Computed values

r²SCAN+rVV10 with HSE06 band edges run on orthorhombic ScAlO3 (100)/tetragonal AlGaAs2 (100) [zincblende (110)] interface finished: valence band offset ΔEv (positive if lower in the substrate) = -3.79 eV, conduction band offset ΔEc (positive if lower in the substrate) = 0.99 eV
r²SCAN+rVV10 with HSE06 band edges run on Fm-3m SnF3(100) on Pnma YCuS2(100) finished: valence band offset ΔEv (positive if lower in the substrate) = -1.84 eV, conduction band offset ΔEc (positive if lower in the substrate) = -0.523 eV
r²SCAN+rVV10 with HSE06 band edges run on P63/mmc MoS2(0001) on P63/mmc LaSeF(0001) finished: valence band offset ΔEv (positive if lower in the substrate) = -0.99 eV, conduction band offset ΔEc (positive if lower in the substrate) = -1.99 eV
r²SCAN+rVV10 with HSE06 band edges run on F-43m ZnS(110) on P-3m1 Tm2O2S(01-11) (remark: 4f levels left out) finished: valence band offset ΔEv (positive if lower in the substrate) = 0.449 eV, conduction band offset ΔEc (positive if lower in the substrate) = -0.279 eV
r²SCAN+rVV10 run on cubic CuBr (110)/tetragonal AgInS2 (110) interface (remark: this method missed its lab check) finished: valence band offset ΔEv (positive if lower in the substrate) = 1.10 eV, conduction band offset ΔEc (positive if lower in the substrate) = 1.18 eV
r²SCAN+rVV10 with HSE06 band edges run on F-43m CdSe(110) on Pnnm RuSb2(110), fit 2 finished: valence band offset ΔEv (positive if lower in the substrate) = -0.750 eV, conduction band offset ΔEc (positive if lower in the substrate) = 0.119 eV
r²SCAN+rVV10 with HSE06 band edges run on cubic NaBr (100)/rhombohedral CuGaO2 (01-12) interface finished: valence band offset ΔEv (positive if lower in the substrate) = -1.48 eV, conduction band offset ΔEc (positive if lower in the substrate) = 1.42 eV
r²SCAN+rVV10 with HSE06 band edges run on rhombohedral InSe (0001)/orthorhombic SrV2O6 (001) interface finished: valence band offset ΔEv (positive if lower in the substrate) = 2.58 eV, conduction band offset ΔEc (positive if lower in the substrate) = -0.50 eV
r²SCAN+rVV10 with HSE06 band edges run on orthorhombic Rb2S3 (100)/orthorhombic Ta3N5 (001) interface finished: valence band offset ΔEv (positive if lower in the substrate) = 0.716 eV, conduction band offset ΔEc (positive if lower in the substrate) = 0.876 eV
r²SCAN+rVV10 with HSE06 band edges run on tetragonal SnO2 (100)/cubic Si (110) interface, coincidence cell 2 finished: valence band offset ΔEv (positive if lower in the substrate) = -2.96 eV, conduction band offset ΔEc (positive if lower in the substrate) = -1.22 eV
r²SCAN+rVV10 with HSE06 band edges run on tetragonal Si3Ge (210) [diamond structure (310)]/orthorhombic AlO2H (100) interface finished: valence band offset ΔEv (positive if lower in the substrate) = 3.89 eV, conduction band offset ΔEc (positive if lower in the substrate) = -3.14 eV
r²SCAN+rVV10 with HSE06 band edges run on hexagonal AlN (10-10)/tetragonal ZnP2 (001) interface finished: valence band offset ΔEv (positive if lower in the substrate) = -1.71 eV, conduction band offset ΔEc (positive if lower in the substrate) = 1.81 eV
r²SCAN+rVV10 with HSE06 band edges run on cubic RbCl (110)/cubic CdTe (110) interface, coincidence cell 2 finished: valence band offset ΔEv (positive if lower in the substrate) = -3.13 eV, conduction band offset ΔEc (positive if lower in the substrate) = 1.87 eV
r²SCAN+rVV10 with HSE06 band edges run on cubic GeTe (110)/cubic InAs (110) interface finished: valence band offset ΔEv (positive if lower in the substrate) = 0.72 eV, conduction band offset ΔEc (positive if lower in the substrate) = 0.71 eV
r²SCAN+rVV10 with HSE06 band edges run on cubic SrF2 (111)/rhombohedral RbNdO2 (0001) interface (remark: 4f levels left out) finished: valence band offset ΔEv (positive if lower in the substrate) = -6.44 eV, conduction band offset ΔEc (positive if lower in the substrate) = -2.16 eV
r²SCAN+rVV10 with dielectric-dependent hybrid r²SCAN band edges run on tetragonal HgCdTe2 (112) [zincblende (110)]/tetragonal ZnSnSb2 (110) interface, coincidence cell 4 (remark: not checked against measurements) finished: valence band offset ΔEv (positive if lower in the substrate) = -0.49 eV, conduction band offset ΔEc (positive if lower in the substrate) = -0.32 eV